DFT results

2H-WS2 (space group P63/mmc), interstitial Zn
functional: r²SCAN+rVV10 with HSE06 band edges
remark: further charges may be stable
zero-phonon energy for hole capture at a centre of charge 0: 0.86 eV
lattice relaxation energy for hole capture by the 0 charge state: 0.03 eV
emission peak energy for radiative hole capture in charge state 0: 0.83 eV
photoluminescence linewidth at 300 K for recombination of a valence-band hole with the defect in charge state 0: 0.09 eV

perovskite O₃ScY, Oᵢ
functional: r²SCAN with HSE06 band edges
ZPL (e⁻ capture at q = 0): 3.77 eV
lattice relaxation energy for electron capture by the 0 charge state: 3.20 eV
mean phonon energy of the q → q − 1 electron-capture transition with q = 0: 70 meV
lower bound to the Huang-Rhys S factor for electron capture at a centre in charge state 0: 45.4
classical barrier for nonradiative electron capture in the 0 charge state: 0.03 eV

HP2-SiS2 (space group P21/c), Si vacancy, site 4e at 0.06 0.14 0.34
functional: r²SCAN with HSE06 band edges
zero-phonon energy for hole capture at a centre of charge -2: 2.63 eV
lattice relaxation energy for hole capture by the -2 charge state: 0.46 eV
mean phonon energy ħω for hole capture at q = -2: 41 meV
classical barrier for nonradiative hole capture in charge state -2: 2.60 eV
emission peak energy for radiative hole capture in charge state -2: 2.18 eV
photoluminescence linewidth at 300 K for recombination of a valence-band hole with the defect in charge state -2: 0.40 eV

tetragonal double perovskite GaO₆SbSr₂, Mg_{Ga}
functional: r²SCAN with HSE06 band edges
remark: further charges may be stable
ZPL (e⁻ capture at q = 0): 2.54 eV
lattice relaxation energy for electron capture by the 0 charge state: 0.86 eV
mean phonon energy of the q → q − 1 electron-capture transition with q = 0: 55 meV
lower bound to the Huang-Rhys S factor for electron capture at a centre in charge state 0: 15.7
classical barrier for nonradiative electron capture in the 0 charge state: 0.83 eV
photoluminescence peak energy for radiative recombination of a conduction-band electron with the defect in charge state 0: 1.69 eV

layered monoclinic GeS₂, Al_{Ge}, site 4e at 0.17 0.69 0.78
functional: r²SCAN+rVV10 with HSE06 band edges
ZPL (e⁻ capture at q = 0): 2.49 eV
lattice relaxation energy for electron capture by the 0 charge state: 0.38 eV
mean phonon energy of the q → q − 1 electron-capture transition with q = 0: 39 meV
lower bound to the Huang-Rhys S factor for electron capture at a centre in charge state 0: 9.8
classical barrier for nonradiative electron capture in the 0 charge state: 2.91 eV
photoluminescence peak energy for radiative recombination of a conduction-band electron with the defect in charge state 0: 2.11 eV

Ca₂O₈Pt₃ (space group R3̄m, rhombohedral), F_{O}, site 18h at 0.15 0.85 0.24
functional: r²SCAN with HSE06 band edges
ZPL (e⁻ capture at q = +1): 1.46 eV

brannerite-type O₆V₂Zn, Mo_{V}
functional: DFT-HSE06
remark: further charges may be stable
zero-phonon energy for hole capture at a centre of charge 0: 2.86 eV
lattice relaxation energy for hole capture by the 0 charge state: 0.96 eV
mean phonon energy ħω for hole capture at q = 0: 80 meV
lower bound on the Huang–Rhys factor S for hole capture in charge state 0: 12.0
classical barrier for nonradiative hole capture in charge state 0: 0.94 eV
emission peak energy for radiative hole capture in charge state 0: 1.90 eV

chalcopyrite P₂SnZn, Sb_{Sn}
functional: r²SCAN with HSE06 band edges
zero-phonon energy for hole capture at a centre of charge 0: 1.18 eV
lattice relaxation energy for hole capture by the 0 charge state: 0.18 eV
mean phonon energy ħω for hole capture at q = 0: 33 meV
lower bound on the Huang–Rhys factor S for hole capture in charge state 0: 5.3
classical barrier for nonradiative hole capture in charge state 0: 1.43 eV
emission peak energy for radiative hole capture in charge state 0: 1.01 eV

Ag₂GeS₄Sn (space group Pmn2₁, orthorhombic), N_{S}, site 2a at 0 0.66 0.61
functional: r²SCAN with HSE06 band edges
ZPL (e⁻ capture at q = 0): 1.84 eV
lattice relaxation energy for electron capture by the 0 charge state: 0.36 eV
mean phonon energy of the q → q − 1 electron-capture transition with q = 0: 34 meV
lower bound to the Huang-Rhys S factor for electron capture at a centre in charge state 0: 10.6
classical barrier for nonradiative electron capture in the 0 charge state: 1.53 eV
photoluminescence peak energy for radiative recombination of a conduction-band electron with the defect in charge state 0: 1.48 eV

O₃Rh₂(II), Mn_{Rh}
functional: r²SCAN with HSE06 band edges
remark: further charges may be stable
ZPL (e⁻ capture at q = +1): 1.36 eV
lattice relaxation energy for electron capture by the +1 charge state: 0.17 eV
mean phonon energy of the q → q − 1 electron-capture transition with q = +1: 55 meV
lower bound to the Huang-Rhys S factor for electron capture at a centre in charge state +1: 3.1
classical barrier for nonradiative electron capture in the +1 charge state: 2.05 eV
photoluminescence peak energy for radiative recombination of a conduction-band electron with the defect in charge state +1: 1.19 eV

BCl₂O₃RbZn₂ (space group R32, rhombohedral), F_{O}
functional: r²SCAN with HSE06 band edges
zero-phonon energy for hole capture at a centre of charge -1: 3.58 eV
lattice relaxation energy for hole capture by the -1 charge state: 1.19 eV
mean phonon energy ħω for hole capture at q = -1: 52 meV
emission peak energy for radiative hole capture in charge state -1: 2.39 eV
photoluminescence linewidth at 300 K for recombination of a valence-band hole with the defect in charge state -1: 0.67 eV

CClLaN₂ (space group P2₁/m, monoclinic), V_{N}, site 2e at 0.57 0.25 0.84
functional: r²SCAN with HSE06 band edges
zero-phonon energy for hole capture at a centre of charge -3: 3.44 eV
lattice relaxation energy for hole capture by the -3 charge state: 0.78 eV
mean phonon energy ħω for hole capture at q = -3: 79 meV
classical barrier for nonradiative hole capture in charge state -3: 2.29 eV
emission peak energy for radiative hole capture in charge state -3: 2.67 eV
photoluminescence linewidth at 300 K for recombination of a valence-band hole with the defect in charge state -3: 0.61 eV

BaO₉Ti₄ (space group Pmmn, orthorhombic), N_{O}, site 4e at 0.25 0.6 0.94
functional: r²SCAN with HSE06 band edges
ZPL (e⁻ capture at q = 0): 2.51 eV
lattice relaxation energy for electron capture by the 0 charge state: 1.21 eV
mean phonon energy of the q → q − 1 electron-capture transition with q = 0: 66 meV
lower bound to the Huang-Rhys S factor for electron capture at a centre in charge state 0: 18.5
classical barrier for nonradiative electron capture in the 0 charge state: 0.35 eV
photoluminescence peak energy for radiative recombination of a conduction-band electron with the defect in charge state 0: 1.30 eV

TeO2 (space group C2/c), Al on Te's site
functional: r²SCAN+rVV10 with HSE06 band edges
remark: further charges may be stable
ZPL (e⁻ capture at q = 0): 3.43 eV
lattice relaxation energy for electron capture by the 0 charge state: 1.48 eV
mean phonon energy of the q → q − 1 electron-capture transition with q = 0: 60 meV
lower bound to the Huang-Rhys S factor for electron capture at a centre in charge state 0: 24.5
classical barrier for nonradiative electron capture in the 0 charge state: 0.64 eV
photoluminescence peak energy for radiative recombination of a conduction-band electron with the defect in charge state 0: 1.95 eV